Computed values

r²SCAN predicts that La3Y2Ga3O12 [Ia-3d] has a net magnetic moment of 0.00 μB per formula unit.